Computed values

We ran r2SCAN meta-GGA on Nb4VCr (Amm2) and found that its unit cell volume (12 atoms) is 194.1 Å³.
When Hg3Bi4Sb2 (P-3m1, No. 164) is calculated with r2SCAN+rVV10, the unit cell volume (Z = 1) is 279.8 Å³ and the volume per atom is 31.09 Å³.
When Au5Sn2 (P4/mmm) is calculated with MACE-MPA-0 (machine-learned potential), the unit cell volume is 148.0 Å³, the number of atoms in the cell is 7 and the volume per atom is 21.15 Å³.
When La2NiGeN (P2_1/m, No. 11) is calculated with r2SCAN meta-GGA, the unit cell volume is 209.1 Å³ and the number of formula units Z is 2.
We ran r2SCAN meta-GGA on Fe3Ir (P6_3/mmc, No. 194) and found that its cell volume (8 atoms) is 88.29 Å³.
When Pb4Ge3Si3 (Imm2) is calculated with MACE-MPA-0 (machine-learned potential), the cell volume is 581.2 Å³ and the number of formula units Z is 2.
We ran CHGNet 0.3.0 (machine-learned potential) on discandium carbide (Sc2C) (P-3m1, No. 164) and found that its volume of the conventional unit cell (3 atoms) is 54.09 Å³ and its volume per atom is 18.03 Å³.
We ran PET-OMat-S (machine-learned potential) on TaTi5Co2 (P-4m2, No. 115) and found that its unit cell volume (Z = 1) is 120.4 Å³ and its volume per atom is 15.05 Å³.
We ran GGA-PBEsol on Sr6As3I2Cl (C2/m) and found that its unit cell volume (Z = 2) is 799.4 Å³.
When GdZnAsO (P4/nmm, No. 129) is calculated with GGA-PBEsol, the cell volume V (8 atoms) is 136.3 Å³.
When Mg2SiGePSb3 (P1) is calculated with r2SCAN meta-GGA, the volume of the conventional unit cell (8 atoms) is 225.0 Å³.
When Cd3Sb2 (P2_1/m, No. 11) is calculated with r2SCAN+rVV10, the unit cell volume (Z = 8) is 1198 Å³ and the volume per atom is 29.94 Å³.
When monoclinic Y2MoO6 is calculated with HSE06 hybrid DFT, the unit cell volume (72 atoms) is 915.8 Å³.
When TlGeI3 (P2_1/m, No. 11) is calculated with GGA-PBE, the volume of the unit cell is 422.1 Å³ and the number of atoms in the cell is 10.
We ran r2SCAN meta-GGA on In3AlP4 (R3m, No. 160) and found that its unit cell volume (hexagonal axes) is 585.2 Å³ and its number of atoms in the cell is 24.
We ran GGA-PBEsol on CrAl4C4 (P2_1/m, No. 11) and found that its conventional cell volume is 194.2 Å³ and its number of formula units Z is 2.
We ran r2SCAN meta-GGA on platinum (Pt) (Pm-3n, No. 223) and found that its cell volume (8 atoms) is 126.8 Å³ and its volume per atom is 15.85 Å³.
We ran r2SCAN+D3(BJ)-ATM on L12-ordered Cu3Ag and found that its unit cell volume is 51.26 Å³ and its number of atoms in the cell is 4.
When Ba2VSi2O7Br (P4bm, No. 100) is calculated with r2SCAN+U, the conventional cell volume is 402.7 Å³ and the number of formula units Z is 2.
We ran GGA-PBEsol on RhAl3 (P4/mmm, No. 123) and found that its cell volume is 59.85 Å³ and its number of formula units Z is 1.
When Mn2InAl (P4/mmm, No. 123) is calculated with optB86b-vdW, the volume of the conventional unit cell is 58.67 Å³, the number of atoms in the cell is 4 and the volume per atom is 14.67 Å³.
We ran HSE03 on HfAu4Al (Cmmm, No. 65) and found that its cell volume (12 atoms) is 209.7 Å³.
When BeCuInSe3 (Cm, No. 8) is calculated with GGA-PBEsol, the unit cell volume is 257.5 Å³, the number of atoms in the cell is 12 and the volume per atom is 21.46 Å³.
When Ca8Sn (I4/mmm, No. 139) is calculated with r2SCAN meta-GGA, the unit cell volume is 673.9 Å³ and the number of formula units Z is 2.